compound & symmetry & functional & result \\
\hline
Cs2AgBi & Cmcm & r2SCAN+rVV10 & unit cell volume 680.6 Å³; number of atoms in the cell 16 \\
PtBi2 & P31m & DFT (r2SCAN) & unit cell volume 241.5 Å³; number of formula units Z 3 \\
Pb2SnSiP4 & I-4 & hybrid DFT (HSE06) & unit cell volume 396.8 Å³; number of atoms in the cell 16; volume per atom 24.80 Å³ \\
CoCs₂F₅ & No. 65 & hybrid DFT (HSE06) & unit cell volume (16 atoms) 353.9 Å³ \\
PuNiBiO₆ & No. 163 & r2SCAN+U & unit cell volume 243.7 Å³; number of formula units Z 2 \\
AlB2-type ZrB₂ & - & PW91 & unit cell volume (3 atoms) 30.75 Å³ \\
BaSiF6 & R-3m & PET-MAD-S 1.6 (machine-learned potential) & unit cell volume (hexagonal axes, 24 atoms) 314.3 Å³; volume per atom 13.10 Å³ \\
Y4Sc3InN8 & P2/m & DFT (PBEsol) & unit cell volume 206.6 Å³; number of formula units Z 1 \\
Sc₃AsSe₂ & No. 71 & r2SCAN+rVV10 & unit cell volume 242.9 Å³; number of formula units Z 2 \\
CuAgTeO₄ & No. 82 & DFT (r2SCAN) & unit cell volume (14 atoms) 210.2 Å³ \\
Co3PdSi4 & R3 & DFT (LDA) & unit cell volume (hexagonal axes) 267.5 Å³; number of formula units Z 3 \\
CaRuO3 & I4/mcm & DFT (PBE) & unit cell volume (Z = 4) 234.5 Å³; volume per atom 11.72 Å³ \\
WC-type TaC & - & DFT (PBEsol) & unit cell volume 22.62 Å³; number of atoms in the cell 2 \\
LiPtGa & P63/mmc & MS0 & unit cell volume (6 atoms) 84.67 Å³ \\
InAgBaTe₂ & No. 160 & DFT (r2SCAN) & unit cell volume (hexagonal axes, 15 atoms) 548.0 Å³ \\
K2BaW2O8 & R-3m & hybrid DFT (HSE06) & unit cell volume (hexagonal axes) 695.5 Å³; number of atoms in the cell 39 \\